{"compound": "BeFeSiO4", "space_group": "R3", "method": "r2SCAN+U", "bulk modulus [GPa]": 155}
{"compound": "AmI2", "space_group": "P21/c", "experiment": "density = 6.6 g/cm³ (EuI2 type)", "method": "r2SCAN+rVV10", "energy above hull [meV/atom]": 0.0, "cohesive energy [eV/atom]": 3.46, "density [g/cm³]": 7.06, "formation energy with spin-orbit coupling [eV/atom]": -1.527}
{"compound": "Ho5Si3C", "space_group": "P63/mcm", "method": "DFT-r2SCAN", "interband ε2 (3 eV)": 12, "interband ε2 (5 eV)": 8.9}
{"compound": "La4BiSb2As", "space_group": "P2/m", "method": "r2SCAN+rVV10", "mean Bader basin volume (La) [Å³]": 24.3, "mean Bader basin volume (Bi) [Å³]": 45.0, "mean Bader basin volume (Sb) [Å³]": 44.7, "mean Bader basin volume (As) [Å³]": 39.0}
{"compound": "CrNiSe2", "space_group": "P-31m", "system": "using the TiCrSe2 cell parameters", "method": "DFT-PBEsol", "lowest optical phonon at the zone centre (negative if imaginary) [cm⁻¹]": 33.19}
{"compound": "In2(C2O4)(SeO3)2·4H2O", "space_group": "P-1", "system": "(001) surface, O termination above O and H, from the bulk band edges", "method": "DFT-HSE06", "surface ionization energy [eV]": 7.63}
{"compound": "rhombohedral KNbO3", "space_group": "R3m", "method": "DFT-r2SCAN", "largest Pockels coefficient [pm/V]": 40.4, "largest n3r [pm/V]": 426, "largest n3r over the permittivity along the field [pm/V]": 14.6}
{"compound": "NaP", "space_group": "P212121", "system": "Si at the P position, 4a (0.15, 0.18, 0.12), allowed μi giving the lowest defect ΔHf", "method": "r2SCAN with HSE06 band edges", "formation energy with Fermi level in mid gap [eV]": 1.47}